Calculated properties

Task: estimate the r2SCAN+rVV10 result for InSbTe (R-3m, #166).
Answer: conventional cell volume (hexagonal axes, Z = 6) 621.5 Å³

Task: estimate the r2SCAN+rVV10 result for Rb2PbO3 (Cmc21).
Answer: conventional cell volume (Z = 4) 479.3 Å³